Simulation summary

We ran DFT (r2SCAN) on Fe5Co [Cmmm] and found that its magnetic moment per formula unit is 15.04 μB.

When hexagonal Mn3Ge is calculated with DFT (r2SCAN), the net magnetic moment is 2.6 μB per formula unit.

When NdCuAl3 [I4mm, no. 107] is calculated with DFT (PBEsol) (remark: other calculations of this phase find no net moment), the net magnetic moment is 3.35 μB/formula unit.

When Cu2GeO3 [Pma2, no. 28] is calculated with DFT (r2SCAN), the net moment is 0.00 μB per formula unit.

When Li6B7C5 [P-62m, no. 189] is calculated with DFT (PBEsol), the net magnetic moment per formula unit is 0.00 μB.

We ran AM05 on Mo5Ge3 [P63/mcm] and found that its total spin moment per formula unit is 0.00 μB.

When Sc2Zr3C3O3 [P2_1/m, no. 11] is calculated with DFT (r2SCAN), the total spin moment per formula unit is 0.00 μB.

We ran DFT (r2SCAN) on TaFeRhIr [I-4m2, no. 119] and found that its total magnetic moment per formula unit is 0.00 μB.

When CuZn3InS5 [P1, no. 1] is calculated with DFT (r2SCAN), the total magnetic moment is 0.00 μB/formula unit.

We ran DFT (r2SCAN) on MgSi7C7 [P3m1, no. 156] and found that its magnetic moment is 0.00 μB/formula unit.

We ran r2SCAN+rVV10 on K2Na4Sr12O15 [P-3m1, no. 164] and found that its net magnetic moment is 0.00 μB/formula unit.

We ran DFT (r2SCAN) on GdIrSi3 [I4mm, no. 107] and found that its magnetic moment is 0.00 μB per formula unit.

When Sr3Lu(BO3)3 [P6_3mc, no. 186] is calculated with hybrid DFT (HSE06), the magnetic moment per formula unit is 0.00 μB.

When TlFePdF6 [Pmmm, no. 47] is calculated with r2SCAN+U, the total spin moment per formula unit is 0.00 μB.

When MgS [P4_2/mnm, no. 136] is calculated with DFT (r2SCAN), the magnetic moment per formula unit is 0.00 μB.

We ran DFT (r2SCAN) on RbNaO [P4/nmm, no. 129] and found that its magnetic moment is 0.00 μB per formula unit.